Computed values

Y5ON4 in Immm, no. 71 by r2SCAN -> second-order elastic constant C44 119 GPa, second-order elastic constant C55 125 GPa, second-order elastic constant C66 122 GPa
YTi2Pd9 in P4/mmm, no. 123 by r2SCAN -> second-order elastic constant C11 256 GPa, second-order elastic constant C12 131 GPa, second-order elastic constant C13 132 GPa, second-order elastic constant C33 253 GPa, second-order elastic constant C44 96.8 GPa, second-order elastic constant C66 101 GPa
Ba7Ir(BO3)6 in R-3, no. 148 by r2SCAN -> second-order elastic constant C15 1.6 GPa
BaCr2(SeO3)4 in P-1 by r²SCAN+U -> second-order elastic constant C24 15.7 GPa, second-order elastic constant C25 -2.9 GPa, second-order elastic constant C26 -1.2 GPa, second-order elastic constant C34 12.8 GPa, second-order elastic constant C35 9.1 GPa, second-order elastic constant C36 11.0 GPa
Y3Ga2Sn2 in Immm, no. 71 by r2SCAN -> second-order elastic constant C44 35.5 GPa, second-order elastic constant C55 37.2 GPa, second-order elastic constant C66 70.8 GPa
LaAgC in C2/m by r2SCAN -> second-order elastic constant C44 25.3 GPa, second-order elastic constant C55 33.2 GPa, second-order elastic constant C66 19.2 GPa, second-order elastic constant C15 -1.0 GPa, second-order elastic constant C25 13.8 GPa, second-order elastic constant C35 0.5 GPa
Ca3HfSi2O9 in P21/c, no. 14 by r2SCAN -> second-order elastic constant C46 -0.4 GPa
Tl3VS4 in I-43m, no. 217 by r²SCAN+rVV10 and r²SCAN -> second-order elastic constant C11 60.6 GPa, second-order elastic constant C12 14.7 GPa, second-order elastic constant C44 3.9 GPa